Simulation summary

Task: estimate the GW (G0W0 from HSE06) result for thallium(I) orthovanadate (Imm2) (+1.5% strain along [100], no Poisson relaxation).
Answer: calculated lowest direct bandgap 4.291 eV

Task: estimate the r²SCAN result for W3NiP4 (Pm).
Answer: mean imaginary dielectric constant ε₂ due to interband transitions at wavelengths of 800 to 2500 nm 30

Q: What does r2SCAN with HSE06 band edges give for sulfur substituting for nitrogen (SN) in Hf2ON2 (P1) (1a (0.5, 0.26, 0.03))?
A: The (1+/1−) level relative to the valence band maximum is 2.92 eV.

Q: What does r²SCAN give for KGaGeSe3S (P1)?
A: The relative permittivity ε_r (electronic contribution, averaged over directions) is 5.083 and the n_avg (long-wavelength limit, mean over directions) is 2.255.

Task: estimate the MS2 result for TiPd2 (I4/mmm) (+3% uniaxial strain along [100]).
Answer: electronic density of states near the Fermi level (within about 0.2 eV) 0.565 states/eV per atom and avg. Fermi velocity v_F 3.786 10⁵ m/s

Task: estimate the HSE06 result for B20 RuGe(111) surface (outermost layer Ru, subsurface 3 Ge, from the bulk band edges).
Answer: conduction band minimum below the vacuum level 4.07 eV

Q: What does r²SCAN give for Sc3AlO (Pm-3m)?
A: The ratio of absorption cross-section to particle volume for a small sphere suspended in water at wavelengths of 400 to 700 nm is 16 μm²/μm³ and the ratio of absorption cross-section to particle volume for a small sphere suspended in water at wavelengths of 700 to 1350 nm is 3.8 μm²/μm³.

Task: estimate the r²SCAN result for Bi4F15 (R-3c).
Answer: formation energy -2.29 eV atom⁻¹

Q: What does r²SCAN give for SrPdGe3(001) surface (I4mm) (outermost layer a half-occupied layer of Sr, subsurface Ge)?
A: The E_vac − E_F is 2.67 eV.

Task: estimate the PBEsol result for Co6NiPt (P4/mmm) (2/2 SL).
Answer: net magnetic moment μ 1.36 μB per atom

Task: estimate the rev-vdW-DF2 result for sulfur (Pnnm) (+3% (001) biaxial strain, out-of-plane dimension fixed).
Answer: strain-induced change in total energy 2.982 meV/atom and average in-plane stress (σ_xx + σ_yy)/2 (tensile > 0) 0.635 GPa

Task: estimate the HSE06 result for MgSn(BO3)2 (R-3).
Answer: maximum directional lattice thermal conductivity κ_lat at T = 300 K (BTE with HSE06 force constants) 15.94 W m-1 K-1

Q: What does r²SCAN give for NbSb2 (I4/mcm)?
A: The density of states at the Fermi level with spin-orbit coupling is 0.63 per eV per atom.

Q: What does r²SCAN give for InGa2AlP4 (I-4)?
A: The calculated E_gap is 1.95 eV.

Task: estimate the r2SCAN with HSE06 band edges result for a strontium antisite on the barium site (SrBa) in Ba2SrO3 (Immm) (at the allowed chemical potentials that minimize its formation energy).
Answer: formation energy (E_F = E_g/2) -0.09 eV

Task: estimate the PBEsol result for chalcopyrite magnesium germanium phosphide (element: Mg).
Answer: site-averaged isotropic chemical shielding of ²⁵Mg 467.1 ppm and spread of ²⁵Mg's shielding between its sites 0 ppm